Calculated properties

crystal & space group & method & result \\
\hline
cubic Cu₆MnTaSe₈ & F-43m & DFT-r2SCAN & avg. on-site spring constant k of Cu 80 N/m; avg. on-site spring constant k of Mn 187 N/m; avg. on-site spring constant k of Ta 359 N/m; avg. on-site spring constant k of Se 140 N/m \\
rhombohedral BaB₂O₄ & R3c & DFT-r2SCAN & avg. on-site spring constant k of Ba 100 N/m; avg. on-site spring constant k of B 650 N/m; avg. on-site spring constant k of O 385 N/m \\